formula & symmetry & theory & result \\
\hline
Br8Ge2NaPu & No. 2 & r²SCAN+U & Ge quadrupolar coupling constant CQ (absolute value) 44.3 MHz; highest ν_NQR(Ge) 7.32 MHz \\
HfO12Sr4Ti3 & No. 65 & DFT (r2SCAN) & Hf quadrupolar coupling constant CQ (absolute value) 1739 MHz; highest ν_NQR(Hf) 367 MHz \\
GaLa2MgS5 & No. 36 & DFT (r2SCAN) & Ga quadrupolar coupling constant CQ (absolute value) 19.5 MHz; highest ν_NQR(Ga) 10.2 MHz \\
ScAuAl2 & Cmcm & DFT (r2SCAN) & Al quadrupolar coupling constant CQ (absolute value) 2.72 MHz; highest ν_NQR(Al) 0.807 MHz \\